Calculated properties

r2SCAN run on orthorhombic B₅CdF₃O₇ (Cmc2₁) finished: electron density of states mass = 1.0 m_e, effective density of conduction states at 300 K = 2.7e+19 per cm³, distance to the next conduction band = 0.62 eV, hole mass = 4.9 m_e, hole density of states mass = 4.9 m_e, effective density of valence states at 300 K = 2.7e+20 per cm³
PET-OMat-S (machine-learned potential) run on hexagonal AgGaSc (P6̄m2) finished: elastic constant C44 = 35.74 GPa, Poisson's ratio (Hill average) = 0.284, longitudinal speed of sound in a polycrystal = 4.603 km/s, transverse speed of sound in a polycrystal = 2.528 km/s, elastic Debye temperature = 315.5 K